| Compound | Space group | Method | Total magnetization excluding the 4f moments of praseodymium [μB per formula unit] | Magnetization excluding the Pr 4f moments [T] |
|---|---|---|---|---|
| rubidium cerium praseodymium sulfide Rb3CePr2S6 | C2/m | r2SCAN+rVV10 | 1 | 0.033 |